Computed values

K3NaNb4O12 in Im-3m, no. 229, (111)-plane biaxial strain: -1.2% by DFT-HSE06 => calculated electronic band gap 2.9 eV
hexagonal NaO (10-10) deposited on orthorhombic GeSe (001) by r2SCAN+rVV10 with HSE06 band edges => valence band offset (NaO relative to GeSe) -1.25 eV, conduction band offset (NaO relative to GeSe) 1.40 eV
Cu2CdGeSe2S2 in Fmm2, Cu vacancy by DFT-HSE06 => transition level ε(0/−) measured from the VBM 0.05 eV, transition level ε(0/−) measured down from the CBM 1.17 eV
Fe2O(SO4)2·6H2O in P-1 by r2SCAN+U => maximum on-site magnetic moment 3.70 μ_B, magnetization 0.00 T, lowest energy among non-FM spin configurations, referenced to FM -195 meV per magnetic atom
MgRhPtGa in F-43m, no. 216 by DFT-r2SCAN (remark: elastically unstable) => elastic modulus c11 148 GPa, elastic modulus c12 188 GPa, elastic modulus c44 93.5 GPa
TiSi/InAlP2 (110) interface by DFT-r2SCAN => interface energy 0.77 J/m2
HfGeSi in Cmcm, no. 63 by DFT-r2SCAN => Drude plasma frequency 4.07 eV, Fermi-surface rms average of v_F 7.05 ×10⁵ m/s, electrical resistivity times electron MFP 22.0 ×10⁻¹⁶ Ω m², smallest intraband plasma frequency 2.53 eV, maximum plasma frequency 4.76 eV, electrical resistivity times electron mean free path (ρ·λ) for transport along the best axis 16.7 ×10⁻¹⁶ Ω m²
Cs2KOCl in P4/mmm, no. 123 by DFT-PBEsol => elastic constant C13 7.03 GPa, elastic constant C33 45.72 GPa, elastic constant C44 7.21 GPa, Poisson's ratio ν_H in the Hill approximation 0.274, longitudinal acoustic velocity (polycrystalline average) 3.013 km/s, transverse wave speed c_T in a polycrystalline solid 1.681 km/s
SrLa2Te4 in I-42d, no. 122, for T = 300 K by r2SCAN+rVV10 => lattice thermal conductivity along the a axis within a single 100 nm grain 1.1 W/mK, b-axis lattice thermal conductivity of a single 100 nm grain 1.1 W/mK, grain-interior phonon thermal conductivity parallel to c at 100 nm grain size 1.1 W/mK
ThHSI in R3m by r2SCAN+rVV10 => distance to the convex hull 10 meV atom⁻¹, energy of cohesion 4.85 eV per atom, density ρ 6.50 g/cm³, formation energy with SOC -1.543 eV per atom
Cs4ZnS3 in P21/c, no. 14 by r2SCAN+rVV10 => calculated E_g^dir 2.51 eV
La2ZnPtO6 in R-3, no. 148 by DFT-r2SCAN => one-dimensional r.m.s. amplitude of vibration of lanthanum atoms at 0 K 0.035 Å, one-dimensional r.m.s. amplitude of vibration of zinc atoms at 0 K 0.039 Å, one-dimensional r.m.s. amplitude of vibration of platinum atoms at 0 K 0.025 Å, one-dimensional r.m.s. amplitude of vibration of oxygen atoms at 0 K 0.062 Å